Ti2Rh3Ge (space group Cmmm) by r2SCAN meta-GGA -> formation energy -0.7 eV per atom
CsHg3Bi (space group Cmcm) by r2SCAN+rVV10 -> formation energy -0.2 eV per atom